PBEsol+SOC predicts that Ta₃TiC₂Sn₂ (P3m1) (remark: doubtful: it includes the strain energy of another functional's geometry) has a formation energy of -0.53 eV/atom.
r²SCAN+rVV10 gives K₂ScSbTe₂S₂ (P2/m) (remark: doubtful: it includes the strain energy of another functional's geometry) a formation energy of -1.16 eV/atom.
r²SCAN gives BaOsF₆ (R3̄) a formation energy of -2.83 eV/atom.
r²SCAN predicts that Ni₃Zn₂ (Fdd2) has a formation energy of -0.10 eV/atom.
r²SCAN+rVV10 gives Cu₂MoI₆ (R3̄) a formation energy of -0.48 eV/atom.
r²SCAN gives Zr₂TiNi₂Pd₂As₄ (Pm) a formation energy of -0.84 eV/atom.
GGA-PBEsol predicts that Fr₂AgAsCl₆ (Fm3̄m) has a formation energy of -1.25 eV/atom.
r²SCAN predicts that Fe₂VGa (P4/mmm) has a formation energy of -0.10 eV/atom.
r²SCAN gives KSb₅O₁₂ (R3m) a formation energy of -1.53 eV/atom.
GGA-PBEsol gives SrTa₂Sb₂O₉ (Fmm2) a formation energy of -2.44 eV/atom.
r²SCAN gives YMn₃Ge₂ (C2/m) a formation energy of -0.47 eV/atom.
r²SCAN predicts that Zn₂Al₅ (C2/c) has a formation energy of 0.08 eV/atom.